[r2SCANh] Li3TaS4 (I-42m): theoretical band gap = 3.05 eV
[PBE] Ca3SbO (Pm-3m): density = 3.84 g/cm³, cohesive energy = 3.92 eV/atom, states at Fermi level = 0.62 per eV per atom